Calculated properties

monoclinic Sn$_{7}$Ga$_{2}$Ba$_{3}$ (#10) | r²SCAN | resistivity × MFP, worst axis 79.3 ×10⁻¹⁶ Ω m²
La2Zn3Al5 (Ibam) | r²SCAN | resistivity × MFP, worst axis 39.3 ×10⁻¹⁶ Ω m²